Simulation summary

1. 1L-HfSeS/1L-MoSSe: r²SCAN+rVV10 with HSE06 band edges conduction-band offset (HfSeS minus MoSSe) -1.064 eV
2. W3MoTe2Se4S2(0001) surface [#156], top layer Se, then Mo, Se and Te and, on the other side, top layer S, then W, S, Se and W: r²SCAN+rVV10 averaged surface energy E_surf 0.19 J/m2, cleavage energy per unit area 23.7 meV/Å^2, mean direction-averaged surface stress (tensile positive) 0.0 N/m
3. C24H34O14 [#2]: DFT-HSE06 computed band gap 5.0 eV
4. Cs2AgU2S6 [#12]: DFT-HSE06 computed band gap 0.5 eV
5. monoclinic vanadium ditelluride [#12]: r²SCAN+rVV10 number of 3d electrons per vanadium atom in filled states 3.9, centroid of the occupied V 3d PDOS (E_F = 0) -1.56 eV, number of 5s electrons per tellurium atom in filled states 1.9, centroid of the occupied Te 5s PDOS (E_F = 0) -11.03 eV, number of 5p electrons per tellurium atom in filled states 4.3, centroid of the occupied Te 5p PDOS (E_F = 0) -2.68 eV
6. LiPu2Br6 [P-31m]: r²SCAN+rVV10 plasma energy 0.33 eV, √⟨v_F²⟩ 0.42 ×10⁵ m/s, ρ_0λ product 197 ×10⁻¹⁶ Ω m², minimum plasma frequency 0.10 eV, maximum Drude plasma frequency 0.40 eV, resistivity × MFP along the best axis 137 ×10⁻¹⁶ Ω m²
7. UP2S6 [#84], temp. 600 K: r²SCAN+rVV10 κ_L 1.1 W m⁻¹ K⁻¹, isotopically pure lattice thermal conductivity 1.1 W m⁻¹ K⁻¹, polycrystalline lattice thermal conductivity (100 nm grain size) 0.82 W m⁻¹ K⁻¹, lattice contribution to the thermal diffusivity 0.70 mm²/s, volumetric heat capacity at constant volume 1.56 MJ/(m³ K), heat-capacity-weighted anharmonic phonon linewidth as a percentage of frequency 4.7
8. Cd2Hg2ZnSe5 [R3m]: HSEsol computed minimum vertical band gap 0.553 eV, hole effective mass (harmonic mean over directions) 0.154 m0
9. Au2Al2Se3S [#6]: r²SCAN+rVV10+SOC enthalpy of formation -0.7 eV/atom
10. Im-3m V(100) on P63/mmc MgMoN2(0001), fit 3: r²SCAN+rVV10 with HSE06 band edges (remark: this method failed a lab check: a barrier's change between two metals on one substrate) φ_Bn 1.46 eV, φ_Bp -0.176 eV
11. Sn0.619Ge0.381O2 [#136], configurationally random alloy: DFT-HSE06 computed band gap in the presence of spin-orbit coupling 2.94 eV, computed bowing parameter b of the energy gap 1.03 eV
12. inverse perovskite Er3InN: DFT-r2SCAN plasma energy 3.33 eV, √⟨v_F²⟩ 4.99 ×10⁵ m/s, ρ_0λ product 22.2 ×10⁻¹⁶ Ω m²
13. α-titanium aluminum carbide 312: AM05 isotropic shear modulus 135 GPa, effective isotropic Young modulus Y 321 GPa, ν_iso 0.184, single-crystal elastic constant C11 377 GPa, single-crystal elastic constant C12 81.7 GPa, single-crystal elastic constant C13 74.7 GPa; vs experiment: shear modulus 124 GPa, Young's modulus 297 GPa, Poisson's ratio 0.2
14. GaAs (gallium arsenide), H_i center, at the allowed chemical potentials that minimize its formation energy: r²SCAN with HSE06 band edges defect formation energy at the valence band maximum (q = +1) 1.49 eV, defect formation energy at the valence band maximum (q = -1) 3.14 eV
15. phenakite-type lithium selenate: DFT-r2SCAN strongest IR peak position 874 cm-1, intensity of the strongest infrared line 476 km/mol, total infrared absorption intensity 2951 km/mol, highest polar LO phonon frequency 945 cm-1
16. YHfF7 [#4], hole transport: r²SCAN with spin–orbit coupling (remark: The holes are so heavy that they may hop rather than move in bands, which the calculation assumes) 900 K Seebeck coefficient when doped to 1e+18 carriers per cubic centimeter 846 μV/K, 900 K Seebeck coefficient when doped to 1e+19 carriers per cubic centimeter 648 μV/K, 900 K Seebeck coefficient when doped to 1e+20 carriers per cubic centimeter 450 μV/K, 900 K Seebeck coefficient when doped to 1e+21 carriers per cubic centimeter 253 μV/K
17. Yb2Pd2In [#127]: DFT-r2SCAN interband ε_2 at 3 eV 7.6, interband ε_2 at 5 eV 4.7
18. C6H13O3PSe [#9]: r²SCAN with spin–orbit coupling bandgap (r2SCAN, SOC included) 4.55 eV
19. RaZnO2 [#152]: DFT-r2SCAN average Bader volume of Ra 28.1 Å^3, average Bader volume of Zn 11.5 Å^3, average Bader volume of O 15.7 Å^3
20. Ti4CuInC2 [#187]: DFT-PBEsol DOS near E_F (about ±0.2 eV) 0.764 states/eV per atom
21. AuCu4Zn4 [#139]: SevenNet-l3i5 (machine-learned potential) isotropic shear modulus μ (Hill approximation) 16.76 GPa, isotropic Young's modulus in the Voigt–Reuss–Hill (VRH) scheme 48.04 GPa, single-crystal elastic constant C11 149.0 GPa, single-crystal elastic constant C12 103.1 GPa, single-crystal elastic constant C13 107.1 GPa, single-crystal elastic constant C33 141.2 GPa
22. Mg2GaGe [P21/m], neutral Ga interstitial, 32-atom cell, from the pure elements: DFT-PBEsol formation enthalpy 1.1 eV
23. Ti3Ga/SiGe(100) interface: DFT-r2SCAN interface energy -0.03 J/m2
24. Rb3PmSm2S6 [#12]: r²SCAN+rVV10 (remark: 4f levels left out) energy above hull (E_hull) 0.0 meV/atom, calculated density 4.37 g/cm3
25. Sr2RhAgC [#123]: DFT-r2SCAN lightness in the CIE L*a*b* color space 75, a* 1, CIELAB b* 4, C* 4
26. Mo4InAlC2 [#187]: DFT-PBEsol enthalpy of formation -0.1 eV/atom
27. FeV6Sb3O24 [#146]: DFT-HSE06 maximum absolute local magnetic moment on Fe (atomic-sphere integration) 4.06 μ_B
28. Rb2LiPuCl6 [#225]: r²SCAN+rVV10 magnetization M 0.0 Bohr magnetons per atom
29. Sc3Pd2Ga7 [#65]: DFT-r2SCAN hyperbolic spectral bandwidth Δ(ħω) 0.00 eV, mean imaginary part of the interband dielectric function from 800 to 2500 nm 39
30. TiMoSi4 [#12]: DFT-r2SCAN mean net atomic charge of Ti from Bader analysis 1.27 e, mean net atomic charge of Mo from Bader analysis 0.16 e, mean net atomic charge of Si from Bader analysis -0.36 e
31. ScCoGe2 [#55]: DFT-r2SCAN enthalpy of formation -0.5 eV/atom
32. delafossite copper indium oxide, Na_In center, substitution level 1/7: r²SCAN-L computed largest energy gap near the Fermi level 1.305 eV, computed occupied-unoccupied gap 0.000 eV